## PuScO3 (No. 62)
r²SCAN shifted to the HSE06 gap results
refractive index at 589 nm (along a): 2.16
refractive index at 589 nm (along b): 2.20
refractive index at 589 nm (along c): 2.19

## KCs3Se4 (No. 71)
r²SCAN+rVV10 shifted to the HSE06 gap results
refractive index at 589 nm (along a): 1.86
refractive index at 589 nm (along b): 2.20
refractive index at 589 nm (along c): 1.91